We ran r2SCAN on the Sc6Ru7Al16(110) surface [Fm-3m] (top layer 2 Al, then 2 Sc) and found that its work function is 4.11 eV.
We ran PBEsol on the ScRhAs(10-10) surface [P-62m] (17.0 Å thick) and found that its work function is 3.55 eV.
We ran r2SCAN on the YPd4As2(111) surface [P4_2/mnm] and found that its work function is 4.19 eV.
We ran r2SCAN on the (11-20) surface of Sc3IrZn3Ge2 [P-62m] (ending in 2 Zn over IrGe2) and found that its work function is 4.54 eV.
When the ErFe2Ge2(101) surface [I4/mmm] (top layer Fe, then Ge) is calculated with r2SCAN, the work function is 4.46 eV.
When the (331) surface of Rh2GaAl [Fm-3m] is calculated with r2SCAN, the work function is 4.71 eV.
We ran HISS on a (001) film of Mn4Al3 (≈10-Å-thick layer, film plane {100} in the underlying cubic frame) and found that its work function is 2.99 eV.